DFT results

Crystal & Space group & Case & Theory & Near-Fermi-level density of states (DOS, window half-width ≈ 0.4 eV) [states/eV per atom] \\
\hline
Ca5In2 & C2/c & Zn substituting for In, 1 in 8 & vdW-DF3-opt1 & 0.745 \\